DFT results

zincblende zinc sulphide, Si_{S} defect; HSE; emission FWHM at 300 K for hole capture in charge state -1: 0.38 eV